First-principles data

* MgRh6Ge3P [P-6m2]: DFT (r2SCAN) average Bader volume of Mg 6.5 Å^3, average Bader volume of Rh 16.5 Å^3, average Bader volume of Ge 14.7 Å^3, average Bader volume of P 11.7 Å^3
* cubic MgZrF6 [Fm-3m]: DFT (r2SCAN) average Bader volume of Mg 4.5 Å^3, average Bader volume of Zr 9.8 Å^3, average Bader volume of F 16.7 Å^3
* tetragonal Rh4IrGa5 [P4/mmm]: DFT (r2SCAN) average Bader volume of Rh 16.2 Å^3, average Bader volume of Ir 18.1 Å^3, average Bader volume of Ga 10.6 Å^3
* C10H14Cl6Ga2S2 [C2/c]: r²SCAN+rVV10 average Bader volume of Ga 11.1 Å^3, average Bader volume of C 10.9 Å^3, average Bader volume of H 6.4 Å^3, average Bader volume of S 20.3 Å^3, average Bader volume of Cl 33.1 Å^3
* orthorhombic CuAuSb2 [Amm2]: DFT (r2SCAN) average Bader volume of Cu 15.0 Å^3, average Bader volume of Au 24.3 Å^3, average Bader volume of Sb 26.9 Å^3
* cubic Y8Pd24Al [Pm-3m]: DFT (r2SCAN) average Bader volume of Y 13.5 Å^3, average Bader volume of Pd 18.9 Å^3, average Bader volume of Al 5.8 Å^3
* monoclinic KCrF3: r²SCAN+U average Bader volume of K 18.7 Å^3, average Bader volume of Cr 10.2 Å^3, average Bader volume of F 14.6 Å^3
* monoclinic Ti4Cr2In3C3 [C2/c]: DFT (r2SCAN) average Bader volume of Ti 9.9 Å^3, average Bader volume of Cr 11.5 Å^3, average Bader volume of In 24.0 Å^3, average Bader volume of C 12.7 Å^3
* monoclinic Na2PaSnSe4 [P2/m]: r²SCAN+rVV10 average Bader volume of Na 9.8 Å^3, average Bader volume of Pa 21.6 Å^3, average Bader volume of Sn 23.1 Å^3, average Bader volume of Se 36.7 Å^3
* La6GeP2Se3 [C2/m]: r²SCAN+rVV10 average Bader volume of La 23.1 Å^3, average Bader volume of Ge 35.2 Å^3, average Bader volume of P 32.8 Å^3, average Bader volume of Se 34.0 Å^3
* La3SnAs [Pnma]: r²SCAN+rVV10 average Bader volume of La 27.1 Å^3, average Bader volume of Sn 44.4 Å^3, average Bader volume of As 34.0 Å^3
* monoclinic Cs2PuBr5Cl [Cm]: r²SCAN+U average Bader volume of Cs 40.5 Å^3, average Bader volume of Pu 18.7 Å^3, average Bader volume of Br 40.9 Å^3, average Bader volume of Cl 36.2 Å^3
* TlBeCl3 [C2/m]: r²SCAN+rVV10 average Bader volume of Tl 30.1 Å^3, average Bader volume of Be 1.8 Å^3, average Bader volume of Cl 29.4 Å^3
* monoclinic C6H12CaMnO12 [C2/c]: r²SCAN+U+rVV10 average Bader volume of Ca 11.5 Å^3, average Bader volume of Mn 10.1 Å^3, average Bader volume of H 3.0 Å^3, average Bader volume of C 6.3 Å^3, average Bader volume of O 16.3 Å^3
* orthorhombic CaAg [Cmcm]: DFT (r2SCAN) average Bader volume of Ca 16.3 Å^3, average Bader volume of Ag 37.3 Å^3
* monoclinic V5Se4S4 [C2/m]: DFT (r2SCAN) average Bader volume of V 9.9 Å^3, average Bader volume of Se 25.8 Å^3, average Bader volume of S 22.7 Å^3
* orthorhombic CmBO3 [Pnma]: DFT (r2SCAN) Bader basin volume averaged over Cm sites 16.6 Å^3, average Bader volume of B 1.4 Å^3, average Bader volume of O 13.3 Å^3
* CaRhPdAl5 [Imm2]: DFT (r2SCAN) average Bader volume of Ca 14.5 Å^3, average Bader volume of Rh 36.4 Å^3, average Bader volume of Pd 34.4 Å^3, average Bader volume of Al 11.8 Å^3
* orthorhombic Sr2TbCu2GaO7 [Ima2]: r²SCAN+U average Bader volume of Sr 16.4 Å^3, average Bader volume of Tb 13.1 Å^3, average Bader volume of Cu 9.7 Å^3, average Bader volume of Ga 9.6 Å^3, average Bader volume of O 13.4 Å^3
* orthorhombic HfNb2C3 [Immm]: DFT (r2SCAN) average Bader volume of Hf 10.6 Å^3, average Bader volume of Nb 11.1 Å^3, average Bader volume of C 12.3 Å^3
* tetragonal Nb5Rh4Au [P4/mmm]: DFT (r2SCAN) average Bader volume of Nb 13.8 Å^3, average Bader volume of Rh 17.6 Å^3, average Bader volume of Au 20.2 Å^3
* monoclinic Ni2PdZn8 [C2/m]: DFT (r2SCAN) average Bader volume of Ni 12.8 Å^3, average Bader volume of Pd 17.5 Å^3, average Bader volume of Zn 12.5 Å^3
* monoclinic C2I2F4 [P21/c]: r²SCAN+rVV10 average Bader volume of C 4.9 Å^3, average Bader volume of I 44.6 Å^3, average Bader volume of F 14.9 Å^3
* triclinic Pt(IO3)4 [P-1]: r²SCAN+rVV10 average Bader volume of Pt 12.4 Å^3, average Bader volume of I 15.9 Å^3, average Bader volume of O 14.4 Å^3
* monoclinic Na4SnSi2Se6 [C2]: DFT (r2SCAN) average Bader volume of Na 9.9 Å^3, average Bader volume of Sn 25.1 Å^3, average Bader volume of Si 10.8 Å^3, average Bader volume of Se 39.7 Å^3
* orthorhombic Y2Zn3Ga5 [Ibam]: DFT (r2SCAN) average Bader volume of Y 16.8 Å^3, average Bader volume of Zn 17.1 Å^3, average Bader volume of Ga 19.2 Å^3
* Li3YPu2S6 [C2/m]: DFT (r2SCAN) average Bader volume of Li 4.0 Å^3, average Bader volume of Y 14.3 Å^3, average Bader volume of Pu 20.0 Å^3, average Bader volume of S 31.3 Å^3
* BiAlO3 [P21/c]: DFT (r2SCAN) average Bader volume of Bi 20.3 Å^3, average Bader volume of Al 3.5 Å^3, average Bader volume of O 15.2 Å^3
* triclinic C10H14B2CdCl4N2O4 [P-1]: r²SCAN+rVV10 average Bader volume of N 12.7 Å^3, average Bader volume of H 3.9 Å^3, average Bader volume of Cd 15.7 Å^3, average Bader volume of B 2.0 Å^3, average Bader volume of C 10.8 Å^3, average Bader volume of O 18.2 Å^3
* orthorhombic CuAgAu2 [Pmm2]: DFT (r2SCAN) average Bader volume of Cu 12.2 Å^3, average Bader volume of Ag 14.9 Å^3, average Bader volume of Au 18.7 Å^3
* monoclinic CaYTi2O6 [Pc]: r²SCAN+U average Bader volume of Ca 11.3 Å^3, average Bader volume of Y 12.2 Å^3, average Bader volume of Ti 7.2 Å^3, average Bader volume of O 12.7 Å^3
* monoclinic Ba5Si8O21 [C2/c]: DFT (r2SCAN) average Bader volume of Ba 25.8 Å^3, average Bader volume of Si 2.8 Å^3, average Bader volume of O 18.0 Å^3